DFT results

Compound	Symmetry	Theory	Remark	Net magnetic moment [μB per formula unit]
K2TiBr6	Fm-3m, #225	r2SCAN	-	0.00
Y5Pd2Te2	Cmce, #64	r2SCAN	the magnetic order is undecided	0.42
KPmF4	P4/mmm	r2SCAN	4f moments left out	0.00
Y3Si6N11	P4bm	r2SCAN	-	0.00
B2 RuSi	-	r2SCAN	-	0.00
PbOsF6	R-3, #148	r2SCAN	another spin order may be lower	2.0
Mn3PaO6	P1	r2SCAN	the magnetic order is undecided	6.0
MgGa2Te4	R-3m, #166	r2SCAN+rVV10	-	0.00